Simulation summary

r2SCAN+rVV10 run on monoclinic Ca₃SbP (C2/m, monoclinic) finished: calculated minimum vertical band gap in the presence of SOC = 1.09 eV
r2SCAN+rVV10 run on RbSbBr6 (C2/c) finished: calculated minimum vertical band gap in the presence of SOC = 1.31 eV
r2SCAN+rVV10 run on triclinic CsSb₂Br₇ (P1̄, triclinic) finished: calculated minimum vertical band gap in the presence of SOC = 2.86 eV
r2SCAN+rVV10 run on monoclinic Bi₄Ca₃Ba₂ (P2₁/c, monoclinic) finished: calculated minimum vertical band gap in the presence of SOC = 0.27 eV
r2SCAN meta-GGA run on monoclinic SrHfP₂O₈ (C2/c, monoclinic) finished: calculated minimum vertical band gap in the presence of SOC = 5.67 eV
r2SCAN meta-GGA run on orthorhombic SnLi₄Se₄ (Pnma, orthorhombic) finished: calculated minimum vertical band gap in the presence of SOC = 2.11 eV
r2SCAN meta-GGA run on trigonal KPaP₂O₈ (P3̄, trigonal) finished: calculated minimum vertical band gap in the presence of SOC = 2.73 eV
r2SCAN+rVV10 run on monoclinic Bi₂AgSe₃Cl (P2₁/m, monoclinic) finished: calculated minimum vertical band gap in the presence of SOC = 0.73 eV